{"compound": "AlGaN2", "space_group": "P3m1", "method": "PBE0@PBE", "computed energy gap [eV]": 4.64}
{"compound": "NaZn4SnAs2", "space_group": "R-3m", "method": "r²SCAN", "average volume per atom [Å³ per atom]": 21.2}